DFT results

| formula | space group | theory | result |
|---|---|---|---|
| Al3 F12 Mg1 N1 O1 | R3m, rhombohedral | r²SCAN+rVV10 | unit-cell volume (hexagonal axes) 705.8 Å³; number of formula units Z 3 |
| S2 Se4 Ti1 Zr2 | C2/m, monoclinic | r²SCAN+D3(BJ) | conventional cell volume (18 atoms) 423.1 Å³ |
| Cd1 Mg6 O8 Zn1 | P2/m, monoclinic | r²SCAN | volume of the conventional unit cell (16 atoms) 157.2 Å³; volume per atom 9.826 Å³ |
| Li2MnSn3O8 | R-3m | r²SCAN+U | cell volume V (hexagonal axes, 42 atoms) 520.0 Å³; volume per atom 12.38 Å³ |
| Mg6 N1 P1 Sb2 | Fm-3m, cubic | r²SCAN | unit cell volume 772.6 Å³; number of atoms in the cell 40; volume per atom 19.32 Å³ |
| Ga8 Pt3 Zn1 | Pm-3m, cubic | PBEsol | cell volume 208.8 Å³; number of atoms in the cell 12 |
| arsenopyrite iron arsenic sulfide | - | r²SCAN | unit cell volume (Z = 4) 170.6 Å³; volume per atom 14.22 Å³ |
| Bi2 O2 Po1 | I4/mmm, tetragonal | r²SCAN+rVV10 | unit cell volume 207.6 Å³; number of atoms in the cell 10 |
| F6 Tl1 U1 | R-3, rhombohedral | HSE06 | volume of the conventional unit cell (hexagonal axes, Z = 3) 468.9 Å³; volume per atom 19.54 Å³ |
| Ge1 Sc2 Te4 | Fd-3m, cubic | PBEsol | unit cell volume 1741 Å³; number of formula units Z 8 |
| As2 Ti1 V1 Zr2 | Immm, orthorhombic | PET-MAD-S 1.6 (machine-learned potential) | volume of the conventional unit cell 207.2 Å³; number of formula units Z 2 |
| In1 S2 Se2 Ta1 | P21/c, monoclinic | PET-OMAD-S (machine-learned potential) | volume of the unit cell (Z = 2) 253.7 Å³; volume per atom 21.14 Å³ |
| NbC (niobium carbide) | P-6m2, hexagonal | PET-MAD-S 1.6 (machine-learned potential) | unit cell volume (Z = 1) 23.31 Å³; volume per atom 11.65 Å³ |
| Cs2InBr4Cl | I4mm | HSE06 | unit cell volume (16 atoms) 680.2 Å³; volume per atom 42.51 Å³ |
| CoScVO4 | Imma | r²SCAN+U | cell volume 315.8 Å³; number of atoms in the cell 28; volume per atom 11.28 Å³ |
| EuAgSeF | P4/nmm | r²SCAN | volume of the conventional unit cell 157.8 Å³; number of formula units Z 2; volume per atom 19.73 Å³ |
| Na2YAgI5Br | P1 | PET-OMat-S (machine-learned potential) | volume of the conventional unit cell (10 atoms) 397.0 Å³ |
| TlRbLi2Te2 | P4mm | MACE-MPA-0 (machine-learned potential) | unit cell volume 192.9 Å³; number of formula units Z 1 |
| Sc6Rh8Pb3 | P-3m1 | r²SCAN | volume of the unit cell 303.6 Å³; number of formula units Z 1; volume per atom 17.86 Å³ |
| B3 Ga1 N3 P1 | P3m1, trigonal | PBE+D3(BJ) | conventional cell volume (8 atoms) 104.0 Å³ |
| double perovskite Ba2LuSbO6 | - | r²SCAN | unit cell volume (Z = 4) 587.1 Å³ |
| Ga3 Gd6 Pd1 | Immm, orthorhombic | r²SCAN | volume of the conventional unit cell (40 atoms) 1029 Å³; volume per atom 25.73 Å³ |
| U(HPO3)2 (uranium(IV) phosphite) | P-3m1, trigonal | r²SCAN+rVV10 | volume of the unit cell 148.9 Å³; number of atoms in the cell 11 |
| Ag2 Au1 Sr1 | R3m, rhombohedral | r²SCAN+SOC | unit-cell volume (hexagonal axes) 294.6 Å³; number of atoms in the cell 12 |